When orthorhombic thallium silver telluride TlAg5Te4 (Immm) is calculated with r2SCAN+rVV10, the ΔEf is -0.05 eV per atom. When Ti3Mo2Pt (P4/mmm) is calculated with HSE06, the ΔEf is -0.42 eV per atom. In experiments on GeS (Pnma), the formation enthalpy is -0.358 eV/atom (298 K). We ran HSE06 on α-GeS and found that its ΔEf is -0.23 eV per atom. When orthorhombic Ti2W2Co2NiPt (Cmmm) is calculated with r2SCAN, the ΔEf is -0.14 eV per atom. We ran r2SCAN+U+rVV10 on hexagonal rubidium manganese bromide RbMnBr3 (P63cm) and found that its ΔEf is -1.58 eV per atom. We ran r2SCAN on Fe21Al2B6 (Fm-3m) and found that its ΔEf is -0.16 eV per atom. When tetragonal niobium telluride Nb5Te2 (I4/mmm) is calculated with r2SCAN+D3(BJ), the ΔEf is -0.28 eV per atom. When tetragonal TaRu3Al2 intermetallic (P4/mmm) is calculated with r2SCAN, the ΔEf is -0.74 eV per atom. When trigonal ordered Cs0.5K0.5Te0.5Se0.5 (P3m1) is calculated with HSE06, the ΔEf is -1.02 eV per atom. When tetragonal RbCmSe4 (P4/nbm) is calculated with r2SCAN+rVV10, the ΔEf is -1.32 eV per atom. We ran r2SCAN on triclinic Na2SnGe2O6(OH)2 (P-1) and found that its ΔEf is -1.76 eV per atom. When Ga3SiCN3 (Pm) is calculated with PET-OMat-S (machine-learned potential), the ΔEf is -0.48 eV per atom. When monoclinic calcium manganese tantalum oxide Ca2MnTa2O8 (C2/c) is calculated with r2SCAN+U, the ΔEf is -3.12 eV per atom. We ran r2SCAN on tetragonal KTiCd5 intermetallic (P4/nmm) and found that its ΔEf is 0.01 eV per atom. When tetragonal K2GeF2Cl4 (I4/mmm) is calculated with SevenNet-l3i5 (machine-learned potential), the ΔEf is -1.86 eV per atom. When trigonal Ti2CN4 (P-3m1) is calculated with optB88-vdW, the ΔEf is -1.21 eV per atom.